Simulation summary

| compound | space group | system | functional | result |
|---|---|---|---|---|
| ZnCN2 | I-42d | - | Boltzmann equation in r²SCAN | coherence fraction κ_C/(κ_P + κ_C) at 300 K from r2SCAN BTE calculations 7.37 %; r2SCAN Boltzmann-transport lattice thermal conductivity anisotropy (highest/lowest direction) at 300 K 1.20; minimum over directions of the r2SCAN lattice thermal conductivity (LTC) at 300 K 5.95 W m⁻¹ K⁻¹; ⟨Γ/ω⟩ (phonon BTE, r2SCAN, 300 K) 2.37 %; BTE-calculated mean phonon thermal conductivity κ_ph at 300 K using the r²SCAN functional 6.34 W m⁻¹ K⁻¹ |
| Cs4RbK3H8 | R-3m | - | r²SCAN+rVV10 | per-atom electron population of the occupied H(1s) states 1.6; VBM-referenced center of mass of the occupied H 1s partial DOS -0.62 eV |
| ML WSi2N4/HfSiS interface | - | - | r²SCAN+rVV10 | unrelaxed work of adhesion 0.319 J/m²; equilibrium interlayer distance d_eq 3.27 Å; contact work function 4.75 eV; ΔE_vac on adding the sheet -0.0772 eV |
| InTe-II | - | +2% uniaxial strain along [110] | HSE03 | density of states within about 0.2 eV of the Fermi energy 0.454 states/eV per atom; average Fermi velocity 9.986 10⁵ m/s |